Calculations on Mg6Zn2Sn (Immm, #71) with DFT (r2SCAN) yield a distance between nearest zinc atoms of 2.45 angstrom, a closest Mg–Zn contact distance of 2.70 angstrom, a closest Zn–Sn contact distance of 3.00 angstrom and a closest Mg–Sn contact distance of 3.01 angstrom.
Calculations on LaMnC (P-1, #2) with DFT (r2SCAN) yield a closest Mn–C contact distance of 1.92 angstrom and a closest La–C contact distance of 2.67 angstrom.
Calculations on CsSn2Br5 (I4/mcm, #140) with r²SCAN+rVV10 yield a closest Sn–Br contact distance of 2.75 angstrom and a closest Cs–Br contact distance of 3.66 angstrom.
Calculations on LaNiIO6 (P312, #149) with DFT (r2SCAN) yield a closest I–O contact distance of 1.89 angstrom, a closest Ni–O contact distance of 2.05 angstrom and a closest La–O contact distance of 2.44 angstrom.